{"formula": "TiTaW4", "sg": "Cmmm", "xc": "optB86b-vdW", "unit cell volume (Z = 2) [Å³]": 194.0}
{"formula": "ferroelectric LiNbO3", "sg": "R3c", "xc": "PET-OMat-S (machine-learned potential)", "unit cell volume (hexagonal axes, 30 atoms) [Å³]": 331.7, "volume per atom [Å³]": 11.06}
{"formula": "Ga4Al3SbAs6", "sg": "R3m", "xc": "HSE06", "volume of the unit cell (hexagonal axes) [Å³]": 998.3, "number of formula units Z": 3}
{"formula": "AlB2-type TaB2", "sg": "P6/mmm", "xc": "optB88-vdW", "unit cell volume (3 atoms) [Å³]": 27.78}
{"formula": "PKU-5 (Al4B6O15)", "xc": "r2SCAN+rVV10", "unit cell volume (hexagonal axes, Z = 3) [Å³]": 726.8}
{"formula": "HfSi", "sg": "Cmmm", "xc": "PW91", "unit cell volume [Å³]": 71.58, "number of atoms in the cell": 4, "volume per atom [Å³]": 17.89}
{"formula": "Sn3N4", "sg": "P31c", "xc": "MACE-MPA-0 (machine-learned potential)", "volume of the unit cell (Z = 4) [Å³]": 483.8}
{"formula": "GaAlSb2", "sg": "C222", "xc": "SevenNet-l3i5 (machine-learned potential)", "conventional cell volume [Å³]": 191.9, "number of formula units Z": 2}
{"formula": "CaMgAgAlS4", "sg": "I-4", "xc": "PBEsol", "volume of the conventional unit cell [Å³]": 372.4, "number of atoms in the cell": 16, "volume per atom [Å³]": 23.27}
{"formula": "Fe3Pd2Pt", "sg": "P4/mmm", "xc": "r2SCAN", "unit cell volume (6 atoms) [Å³]": 82.62}
{"formula": "ScHf2Ti3", "sg": "P-62m", "xc": "r2SCAN", "unit-cell volume (Z = 1) [Å³]": 120.4}
{"formula": "MgSiF6", "sg": "P312", "xc": "HSE06", "cell volume V [Å³]": 130.9, "number of atoms in the cell": 8, "volume per atom [Å³]": 16.36}
{"formula": "RbCaVI5Cl", "sg": "P1", "xc": "PBEsol", "unit cell volume [Å³]": 356.3, "number of formula units Z": 1, "volume per atom [Å³]": 39.59}
{"formula": "Pt5Cu4Sb", "sg": "C2/m", "xc": "r2SCAN", "unit cell volume [Å³]": 290.6, "number of atoms in the cell": 20}
{"formula": "Si3Ge2Sn", "sg": "P3m1", "xc": "r2SCAN", "volume of the unit cell [Å³]": 139.2, "number of formula units Z": 1, "volume per atom [Å³]": 23.20}
{"formula": "Sn8GePb7", "sg": "P-4", "xc": "PBEsol", "unit-cell volume [Å³]": 588.8, "number of atoms in the cell": 16}
{"formula": "Hf2Pt3S7Se3", "sg": "Cm", "xc": "rVV10", "unit cell volume [Å³]": 658.4, "number of atoms in the cell": 30}
{"formula": "CrRh4", "sg": "I4/mmm", "xc": "LDA", "volume of the unit cell (10 atoms) [Å³]": 128.0}
{"formula": "Mo12Al3Ir", "sg": "Fm-3", "xc": "PBEsol", "volume of the unit cell (64 atoms) [Å³]": 960.0}
{"formula": "Sn2As2Te5", "sg": "Cm", "xc": "r2SCAN+rVV10", "unit cell volume [Å³]": 533.2, "number of formula units Z": 2}
{"formula": "khatyrkite (Al2Cu)", "xc": "PBEsol", "unit-cell volume (12 atoms) [Å³]": 173.7, "volume per atom [Å³]": 14.48}
{"formula": "Zr8Bi", "sg": "Cmcm", "xc": "r2SCAN", "cell volume V [Å³]": 844.6, "number of formula units Z": 4}
{"formula": "VCoB2", "sg": "I-4m2", "xc": "r2SCAN", "conventional cell volume (Z = 4) [Å³]": 132.9, "volume per atom [Å³]": 8.308}
{"formula": "CdZnS2", "sg": "P-4m2", "xc": "LDA", "unit cell volume [Å³]": 85.55, "number of formula units Z": 1}
{"formula": "ZnCrO3", "sg": "P-1", "xc": "r2SCAN+U", "unit cell volume [Å³]": 99.60, "number of formula units Z": 2, "volume per atom [Å³]": 9.960}
{"formula": "Y2Pt2AsSb", "sg": "R3m", "xc": "PBEsol", "unit-cell volume (hexagonal axes, 18 atoms) [Å³]": 399.8, "volume per atom [Å³]": 22.21}
{"formula": "orthorhombic SiS2", "xc": "HSEsol", "unit-cell volume [Å³]": 319.7, "number of formula units Z": 4}
{"formula": "Cr2MoAg12", "sg": "I4/m", "xc": "r2SCAN", "remark": "doubtful", "unit-cell volume (30 atoms) [Å³]": 518.6, "volume per atom [Å³]": 17.29}
{"formula": "C54 TiGe2", "sg": "Fddd", "xc": "PET-OMAD-S (machine-learned potential)", "cell volume (24 atoms) [Å³]": 371.6}
{"formula": "CsHf2Zr2N5", "sg": "R-3m", "xc": "r2SCAN", "unit cell volume (hexagonal axes, 30 atoms) [Å³]": 419.1, "volume per atom [Å³]": 13.97}
{"formula": "WSiP3", "sg": "P3m1", "xc": "rev-vdW-DF2", "unit cell volume (10 atoms) [Å³]": 179.9}
{"formula": "Ta2WC3", "sg": "I4/mmm", "xc": "PET-OMAD-S (machine-learned potential)", "volume of the conventional unit cell [Å³]": 128.7, "number of formula units Z": 2}